{"formula": "1L MoTe2/Cu(111)", "xc": "r2SCAN+rVV10", "rigid work of separation [J m-2]": 1.061, "interface distance d [Å]": 2.528, "work function Φ of the contact [eV]": 4.767, "change in vacuum level upon adsorption of the 2D material [eV]": -0.542}
{"formula": "InAlGa2P3As", "sg": "Pm", "xc": "AM05", "ΔE_mix vs. Amm2 InGa3P3As and Amm2 InAl3P3As [meV per atom]": -0.341}
{"formula": "SnMgBa", "sg": "Pnma, no. 62", "case": "600 K", "xc": "r2SCAN", "median free path ℓ of the phonons that carry heat [nm]": 13, "median group velocity of heat-carrying phonons [km/s]": 2.0, "median relaxation time τ of the heat carriers [ps]": 6.6}
{"formula": "As2OS2", "sg": "P-1, no. 2", "case": "orbitals: As O S", "xc": "r2SCAN+rVV10", "relative S-p weight at the valence band edge of the isolated layer [%]": 49, "As s-orbital character of the CBM in the freestanding monolayer [%]": 7, "As p contribution to the monolayer conduction band minimum [%]": 50, "O s-orbital character of the CBM in the freestanding monolayer [%]": 0.00, "O p contribution to the monolayer conduction band minimum [%]": 0.00, "S s-orbital character of the CBM in the freestanding monolayer [%]": 4}
{"formula": "GaAlTiCd", "sg": "Pmm2, no. 25", "xc": "HSE06", "volume per atom [Å³/atom]": 16.8}
{"formula": "Bi2(SeO3)2(SeO4)", "sg": "C2/c", "case": "O 1s core level", "xc": "HSE06", "core-electron binding energy (CEBE) measured from the VB top [eV]": 527.59}
{"formula": "Ge2PtS2Te2", "case": "nanosheet", "xc": "r2SCAN", "ionization potential [eV]": 6.09}
{"formula": "LuB4", "sg": "P4/mbm", "xc": "r2SCAN", "occupation n_5d per Lu atom": 1.9, "centroid of the occupied Lu 5d PDOS (E_F = 0) [eV]": -4.49, "occupation n_4f per Lu atom": 14, "centroid of the occupied Lu 4f PDOS (E_F = 0) [eV]": -5.37, "occupation n_2p per B atom": 2.5, "centroid of the occupied B 2p PDOS (E_F = 0) [eV]": -5.67}
{"formula": "CuIrSc2", "sg": "Fm-3m, no. 225", "case": "+1.6% biaxial strain parallel to (110)", "xc": "PBEsol", "volume per atom [Å³/atom]": 16.6}
{"formula": "orthorhombic SiP2", "sg": "Pbam, no. 55", "case": "As_P defect, 4h site at (0.11, 0.61, 0.5), under the most favorable growth conditions for the defect", "xc": "r2SCAN+rVV10 with HSE06 band edges", "remark": "Its formation energy is below zero at every Fermi level, so either the crystal takes up this defect in bulk, or a competing phase that would limit it isn't listed", "defect formation energy of the 0 charge state for E_F at the valence band edge [eV]": -0.13}
{"formula": "tetragonal CoMg2H5", "xc": "HSE06 + spin-orbit coupling", "intrinsic thermopower at 900 K [μV K⁻¹]": -344}
{"formula": "SnNbSc", "sg": "P4/nmm, no. 129", "xc": "HSE06", "electronic density of states near the Fermi level (within about 0.2 eV) [states/eV per atom]": 0.777}
{"formula": "NaTePO5", "sg": "P-1", "case": "N substituting for O (site 5 of 5), 1 in 20", "xc": "SevenNet-0 (machine-learned potential)", "substitution energy [eV]": 4.04}
{"formula": "YbTe", "sg": "Fm-3m, no. 225", "expt.": "zone-centre TO phonon = 98 cm⁻¹ (IR)", "xc": "r2SCAN+D3", "zone-centre transverse optical phonon frequency [cm⁻¹]": 123}
{"formula": "RuMoGe", "sg": "P-6m2, no. 187", "xc": "HSE06", "formation energy per atom [eV atom⁻¹]": -0.19}
{"formula": "Nb3AlC2", "sg": "P63/mmc", "case": "dilute Mg solute", "xc": "r2SCAN", "dilute heat of solution of Mg [eV]": 0.38, "solution enthalpy ΔH_sol of Mg at the solid solubility limit [eV]": 0.38, "volume change per Mg solute atom [Å^3]": 4.0}